cubic Ru3ZrC (Pm-3m); r2SCAN meta-GGA; compression modulus: 277 GPa
monoclinic TiS3 (P21/m), As incorporated on the S sublattice (As_S), atomic position 2e: 0.03, 0.25, 0.82; r2SCAN+rVV10 with HSE06 band edges (remark: further charges may be stable); transition level (+3/+1) above E_v: 0.11 eV; transition level (+3/+1) below E_c: 0.98 eV; donor level (+1/0) above E_v: 0.25 eV; donor level (+1/0) below E_c: 0.84 eV; acceptor level (0/-1) above E_v: 0.61 eV; acceptor level (0/-1) below E_c: 0.48 eV
amorphous (ZrO2)0.864(Y2O3)0.136; r2SCAN+rVV10 (remark: a learned potential made the glass); density (d): 5.378 g/cm³; Young's modulus (Y): 132.791 GPa; mean cation coordination number: 6.564; mean bond distance: 2.176 angstrom; energy of formation from the elements: -3.717 eV per atom
Cu4ZrSe4 (I-42m); r2SCAN meta-GGA; energy separation ΔE to the next valence band: 0.00 eV
tetragonal TiAgLaO4 (P4/nmm), electrons; HSE06+SOC; S (900 K, doping 1e+18 cm⁻³): -593 μV/K; S (900 K, doping 1e+19 cm⁻³): -395 μV/K; S (900 K, doping 1e+20 cm⁻³): -200 μV/K
tetragonal Sn2HgMgAs4 (I-4), holes; HSE06+SOC; S (600 K, doping 1e+18 cm⁻³): 463 μV/K; S (600 K, doping 1e+19 cm⁻³): 367 μV/K; S (600 K, doping 1e+20 cm⁻³): 190 μV/K; S (600 K, doping 1e+21 cm⁻³): 80 μV/K
trigonal In2Ag5O6 (P-31m); r2SCAN meta-GGA; 2p-projected electron count per O site in the occupied bands: 5.0; oxygen 2p band centre (filled states only, Fermi level at zero): -2.86 eV
alpha-Zn3P2 (P42/nmc), P = 20 GPa; r2SCAN meta-GGA; electron effective mass m*: 0.28 m_e
tetragonal AlNi14Nb (P4/mmm); r2SCAN meta-GGA; saturation magnetization: 0.42 T; electron spin polarisation at ε_F: -76 %
hexagonal MnSc2Si3 (P63/mmc); r2SCAN meta-GGA; magnetic moment: 0.11 μB/atom
rhombohedral VScO3 (R-3); r2SCAN+U; local magnetic moment on V: 1.55 μ_B
trigonal Ga2K2Sb2O7 (P-3m1); r2SCAN meta-GGA; formation energy from the elements: -1.85 eV per atom
orthorhombic MnCoO4 (Pmc21); r2SCAN+U+rVV10; bulk-to-shear modulus ratio: 1.67; compressional wave velocity: 5.40 km s⁻¹; v_t: 3.12 km s⁻¹; average speed of sound: 3.46 km s⁻¹; Debye temperature θ_D: 475 K; glass limit of κ_lat: 1.4 W/mK
monoclinic MnSrTlCl5 (C2/c); r2SCAN+U+rVV10; energy above the convex hull: 99 meV atom⁻¹; theoretical density: 3.49 g/cm³; ΔE_f with SOC: -1.874 eV per atom
Ag2SnAsSe2S2 (P1), 1 + 1 superlattice; MS1; mean density of states in a window of roughly ±0.4 eV centred on E_F: 0.375 states/eV per atom
triclinic Mo8Fe6Co2Sr16O45 (P1); r2SCAN+U; theoretical density: 5.49 g/cm³
tetragonal ordered Ga0.8Al0.2Sb (I-4); PET-OMAD-S (machine-learned potential); compression modulus: 49 GPa
zircon-type YAsO4 (I41/amd), at 600 K; r2SCAN meta-GGA; a-axis lattice thermal conductivity: 5.4 W/mK; b-direction phonon thermal conductivity k_ph: 5.4 W/mK; c-axis lattice thermal conductivity: 8.6 W/mK
Cd5Hg2STe6 (Cm); evGW@r2SCAN; theoretical energy band gap: 0.98 eV
a-Y0.6Ge0.4O1.7 on top of GaN; r2SCAN with hybrid band edges (remark: a learned potential made the glass; this method failed a lab check: barrier for electrons); conduction-band offset ΔE_c (Y0.6Ge0.4O1.7 relative to GaN): 1.305 eV
tetragonal Ag5NaCl8 (I-4); r2SCAN+rVV10; N_4d(E_F) of Ag in states/(eV·Ag atom): 0.84; N_3p(E_F) of Cl in states/(eV·Cl atom): 0.70
orthorhombic antiperovskite Ba3SiO, holes; r2SCAN+SOC (remark: The undoped crystal's own electrons and holes change the coefficient by 10 μV/K or more up to 10¹⁹ per cm³ at 600 K and up to 10²⁰ at 900 K, and the second set's often at heavier doping and lower temperature too. Those values, of which some even have their sign reversed, hang on the gap, and on giving electrons and holes the same relaxation time. r2SCAN usually makes a gap too narrow. HSE06 gives these bands a gap of 0.60 eV); S (600 K, doping 1e+18 cm⁻³): 140 μV/K; S (600 K, doping 1e+19 cm⁻³): 448 μV/K; S (600 K, doping 1e+20 cm⁻³): 283 μV/K; S (600 K, doping 1e+21 cm⁻³): 111 μV/K
orthorhombic CrRb2Se2 (Ibam); r2SCAN+rVV10; energy above the convex hull: 35 meV atom⁻¹; cohesive energy (E_coh): 3.23 eV per atom; theoretical density: 3.94 g/cm³
monoclinic TcKF5 (C2/c); r2SCAN shifted to the HSE06 gap; long-wavelength refractive index: 1.48; ε_∞: 2.20; refractive index n (λ = 589 nm): 1.50; static electronic birefringence: 0.047; birefringence (λ = 589 nm): 0.044; Abbe number (ν_d): 39
hexagonal NiTi6Ge2 (P-62m); r2SCAN meta-GGA; V_zz(Ni): 8.44 ×10²¹ V/m²; Ni quadrupolar asymmetry parameter η_Q: 0.07; absolute value of eQV_zz/h at the nickel nucleus: 33.1 MHz; highest nuclear quadrupole resonance frequency of nickel: 16.6 MHz; V_zz(Ge): 8.75 ×10²¹ V/m²; Ge quadrupolar asymmetry parameter η_Q: 0.01
tetragonal YSi2 (001)/monoclinic La2Si2O7 (001); r2SCAN+rVV10; minimum atom–atom distance between film and substrate: 1.81 angstrom; interface dipole: 1.55 eV
HfF4 (P42/m); r2SCAN meta-GGA; formation energy from the elements: -4.08 eV per atom [experimental value: HfF4 (C2/c): formation enthalpy -1932 kJ/mol]
tetragonal Cu2Mo (I4/mmm); HSE06 hybrid DFT; Θ_D (elastic): 368.9 K
TaV2C2 (R-3m), on the lattice of HfV2C2; r2SCAN meta-GGA; theoretical energy band gap: 0.00 eV
orthorhombic MnLi2GeO4 (Pmn21); r2SCAN+U; V_zz(Li): -0.022 ×10²¹ V/m²; Li quadrupolar asymmetry parameter η_Q: 0.54; absolute value of eQV_zz/h at the lithium nucleus: 0.022 MHz; highest nuclear quadrupole resonance frequency of lithium: 0.011 MHz; V_zz(Mn): -3.25 ×10²¹ V/m²; Mn quadrupolar asymmetry parameter η_Q: 0.44
I-42d CuAlSe2(101) on Pnma BaCO3(001); r2SCAN+rVV10; ideal work of separation: 0.547 J/m²; minimum atom–atom distance between film and substrate: 1.79 angstrom; interface dipole: 2.24 eV
cubic AlCo7 (Fm-3m), under uniaxial strain of +1.5% in the [001] direction; r2SCAN meta-GGA; volume per atom: 11.1 Å3/atom